perovskite GdGaO3 was studied in r2SCAN+rVV10, where its magnetic moment per formula unit equals 0.00 μB.